PBEsol+DMFT run on Sc3Rh2 (P-3m1), on the lattice of Sc3Pt2 finished: γel = 9.645 mJ/(mol K²)
r2SCAN meta-GGA run on Ta5Ru6Pt (Immm) finished: energy above the ground-state hull = 32 meV atom⁻¹, cohesive energy Ec = 7.37 eV atom⁻¹, total density of states (TDOS) at EF = 0.47 per eV per atom, γ_band = 13.2 mJ/(mol K²), crystal density = 15.2 g/cm³, heat of formation with spin-orbit effects included = -0.438 eV atom⁻¹